Computed values

1. (H3O)2ZrF6 in C2/c: r²SCAN+rVV10 and r²SCAN strongest IR peak position 2756 cm^-1, infrared intensity IIR of the strongest IR-active phonon 5854 km/mol, sum of infrared (IR) band intensities 20791 km/mol, highest polar LO phonon frequency 3122 cm^-1
2. Sc3Rh4Hg2H in I4/mmm: DFT-PBEsol compression modulus 124 GPa
3. LuDyO4 in Cm: TM magnetization M 0.83 μB per atom
4. LiBaAs in P-6m2, mobile electrons: r²SCAN + SOC (remark: The undoped crystal's own electrons and holes change the coefficient by 10 μV/K or more up to 10¹⁸ per cm³ at 900 K, and the second set's often at heavier doping and lower temperature too. Those values hang on the gap, and on giving electrons and holes the same relaxation time. r2SCAN usually makes a gap too narrow. HSE06 gives these bands a gap of 1.20 eV) 300 K Seebeck coefficient when doped to 1e+18 carriers per cubic centimeter -339 uV/K, 300 K Seebeck coefficient when doped to 1e+19 carriers per cubic centimeter -158 uV/K, 300 K Seebeck coefficient when doped to 1e+20 carriers per cubic centimeter -61 uV/K, 300 K Seebeck coefficient when doped to 1e+21 carriers per cubic centimeter -95 uV/K
5. Mo4CoGaSe8 in F-43m: DFT-r2SCAN magnetization M 0.14 μB per atom
6. MgVO2 in P4/mmm: r²SCAN+U compression modulus 177 GPa
7. Y2Ga in I4/mcm: DFT-r2SCAN ε2 at 0.5 eV excluding the intraband (Drude) term 39, ε2 at 0.75 eV excluding the intraband (Drude) term 30, ε2 at 1 eV excluding the intraband (Drude) term 24, ε2 at 1.25 eV excluding the intraband (Drude) term 18, ε2 at 1.5 eV excluding the intraband (Drude) term 15, ε2 at 2 eV excluding the intraband (Drude) term 9.4
8. SrPt2In in Pmma: DFT-r2SCAN shortest Pt–In bond length 2.69 Å, dNN(Pt–Pt) 2.78 Å, shortest Sr–Pt bond length 3.03 Å
9. Ga2Al2As3Sb in Fmm2: MS2 (remark: doubtful: it includes the strain energy of another functional's geometry) formation enthalpy -0.38 eV/atom
10. ZnBe2Te3 in Cc, holes in the valence band: HSE06 + SOC peak relaxation-time-normalized power factor at 300 K 5.5 ×10¹⁰ W/(m K² s), peak relaxation-time-normalized power factor at 600 K 16 ×10¹⁰ W/(m K² s), peak relaxation-time-normalized power factor at 900 K 31 ×10¹⁰ W/(m K² s)
11. BaLu2F8 in C2/m: DFT-r2SCAN formation enthalpy -4.38 eV/atom
12. CaBeB2O5 in P21/c, mobile electrons: r²SCAN + SOC peak relaxation-time-normalized power factor at 300 K 3.5 ×10¹⁰ W/(m K² s), peak relaxation-time-normalized power factor at 600 K 11 ×10¹⁰ W/(m K² s), peak relaxation-time-normalized power factor at 900 K 22 ×10¹⁰ W/(m K² s)
13. RbMo3Se3 in P63/m: DFT-r2SCAN T_lum (film thickness 10 nm) 40 %, width of the hyperbolic frequency range 0.43 eV, average imaginary part of the interband relative permittivity (800–2500 nm) 0.34
14. rock-salt potassium fluoride (100)/cubic cesium fluoride (100) interface: r²SCAN+rVV10 work of separation (WoS) 0.213 J/m², minimum distance across the interface d_min 2.73 Å, dipole potential step across the interface 0.516 eV
15. Rb4OIBr in Cmcm: r²SCAN+rVV10 electric field gradient (EFG) Vzz at oxygen nuclei 0.93 ×10²¹ V/m², quadrupole asymmetry parameter for oxygen 0.02, magnitude of the O quadrupole coupling constant 0.575 MHz, highest O NQR frequency 0.172 MHz, electric field gradient (EFG) Vzz at iodine nuclei -3.52 ×10²¹ V/m², quadrupole asymmetry parameter for iodine 0.21
16. strontium selenide in R3m: r²SCAN+rVV10 energy above the hull (EAH) 101 meV atom⁻¹, cohesive energy of the solid 4.61 eV/atom, mass density 4.51 g/cm3 [experiment: SrSe (Fm-3m): cohesive energy = 191 kcal/mol (298 K), density = 4.54 g/cm³]
17. SrMg3Pd2 in P6/mmm: DFT-r2SCAN modulus of rigidity 24.2 GPa, Young's modulus (Y) 63.7 GPa, Poisson's ratio (μ) 0.32, mass density 4.71 g/cm3, bulk modulus (K) 57.4 GPa, universal elastic anisotropy index 0.11
18. CdZn4Se5 in R3m: r²SCAN shifted to the HSE06 gap calculated blueshift of the absorption onset from the bandgap 0.11 eV, direct optical absorption onset E_onset at 10 μm⁻¹ 3.40 eV, direct optical absorption coefficient α at λ = 589 nm 1.3 per μm, ideal solar conversion efficiency of a 0.5 micron thick PV cell without phonon-assisted absorption 20.8 %
19. Cu8HfTa7O24 in P2: DFT-r2SCAN mass density 7.01 g/cm3, energy above the convex hull of competing phases 56 meV atom⁻¹, cohesive energy of the solid 6.33 eV/atom, D(EF) 0.30 per eV per atom
20. Sr2NiPt3Al4 in P-4m2: DFT-r2SCAN average Bader volume of Sr 17.6 Å^3, average Bader volume of Ni 20.5 Å^3, average Bader volume of Pt 34.6 Å^3, average Bader volume of Al 8.4 Å^3
21. clathrate-I Sr4Si23: DFT-r2SCAN (remark: metallic, and in good metals electrons carry most of the heat) bulk-to-shear modulus ratio 1.75, vl 6.99 km s⁻¹, shear wave velocity 3.98 km s⁻¹, vm 4.42 km s⁻¹, Debye temperature (ΘD) 485 K, minimum phonon thermal conductivity 1.1 W/m-K
22. Sr2AgIn7 in P-4m2: DFT-r2SCAN width of the hyperbolic frequency range 0.00 eV, average imaginary part of the interband relative permittivity (800–2500 nm) 31
23. V0.75Mo0.25 in Im-3m, disordered solid solution: DFT-r2SCAN formation enthalpy -0.07 eV/atom
24. TaNb2Mo2W6 in Cm: DFT-r2SCAN a 16.31 Å, cell length b 3.188 Å, c-axis length 7.163 Å, mass density 15.37 g/cm3, mean nearest-neighbour (NN) spacing 2.745 Å, conventional-cell β 105.4 deg
25. ScO2 in P-1: DFT-HSE06 volume 11.0 Å^3/atom
26. double perovskite Sr2CoUO6: r²SCAN+U volume 13.8 Å^3/atom
27. ErBiO3 in Ibca: DFT-HSE06 (remark: 4f levels left out) calculated smallest direct band-gap energy Eg,dir 3.25 eV
28. langasite-type La3Zn3Ge2SbO14: DFT-r2SCAN maximum electronic contribution to the Pockels coefficient 0.78 pm/V
29. Ta3V2W4 in P-3m1: DFT-r2SCAN DOS at EF 0.88 per eV per atom
30. TiMnIr2 in Fm-3m: DFT-r2SCAN Ti 3d projected DOS at the Fermi level (states/eV per Ti atom) 0.20, Mn 3d projected DOS at the Fermi level (states/eV per Mn atom) 0.069, Ir 5d projected DOS at the Fermi level (states/eV per Ir atom) 0.066
31. LaRuPd2Ga4 in R-3m: DFT-r2SCAN per-atom electron population of the occupied Pd(4d) states 9.2, Pd 4d-band center vs. EF (occupied states) -3.74 eV, per-atom electron population of the occupied Ga(4s) states 1.1, Ga 4s-band center vs. EF (occupied states) -6.93 eV, per-atom electron population of the occupied Ga(4p) states 2.0, Ga 4p-band center vs. EF (occupied states) -3.48 eV
32. Pd2In3 in P-3m1, substitutional lead on the indium site (PbIn) (6-fold site), 1 out of 18: DFT (LDA) DOS within ~0.4 eV of EF 0.304 states/eV per atom